formula	theory	remark	result
Cmce Ba2PdF6(100) on I-42d ZnSnSb2(100)	r2SCAN+rVV10	-	separation work 0.534 J/m^2; d_min (film–substrate) 1.97 angstrom; interface dipole potential step ΔV -0.235 eV
R-3m Ba2NF(01-12) on P2/c GdTaO4(010), fit 2	r2SCAN+rVV10	-	separation work 0.405 J/m^2; d_min (film–substrate) 2.83 angstrom; interface dipole potential step ΔV -1.63 eV
cubic CoSi₂ (110)/orthorhombic Ca₃SiO (001) junction	r2SCAN+rVV10	this method failed a lab check: work of separation	separation work 1.71 J/m^2
Ag(111) on C-ended W2C(110) (ζ-Fe2N structure)	r2SCAN+rVV10	-	ideal work of separation (W_sep) 2.03 J/m^2; adhesion work (no more than twice the surface energy of the metal) 2.03 J/m^2; θ_c 50.3 deg; interface distance d_int 2.11 angstrom
emplectite BiCuS₂ (001)/rock-salt MgO (100) junction	r2SCAN+rVV10	-	separation work 0.34 J/m^2; d_min (film–substrate) 2.78 angstrom; interface dipole potential step ΔV 0.27 eV
trigonal Si₃N₄ (101̄0)/GaSe (0001) (P6₃/mmc) junction	r2SCAN+rVV10	-	separation work 0.43 J/m^2; d_min (film–substrate) 2.59 angstrom; interface dipole potential step ΔV 1.07 eV
Ga₂O₃ (010) (β-gallia structure)/Rh (001) interface	r2SCAN+rVV10	this method failed a lab check: a work of adhesion's change between two substrates	ideal work of separation (W_sep) 2.51 J/m^2; adhesion work (no more than twice the surface energy of the metal) 2.51 J/m^2; θ_c 101 deg
α-Al (100)/tetragonal Rb₂HgO₂ (110) junction, lattice match 3	r2SCAN+rVV10	this method failed a lab check: work of separation	separation work 1.45 J/m^2